DFT results

Task: estimate the DFT-r2SCAN result for VMo₁₁ in #71.
Answer: compression modulus 267 GPa

Q: What does DFT-r2SCAN give for Ni₅Cu in #187?
A: The compression modulus is 202 GPa.